First-principles data

| Crystal | Symmetry | Functional | Linear pressure coefficient of E_g [meV/GPa] | Calculated bandgap volume deformation potential α_V [eV] | Calculated hydrostatic deformation potential of the lowest direct gap (dE/d ln V) [eV] | Bulk modulus −V(∂P/∂V) [GPa] |
|---|---|---|---|---|---|---|
| Ba3AsN | P63/mmc | r²SCAN+rVV10 | -51.1 | 1.78 | 1.78 | 34.9 |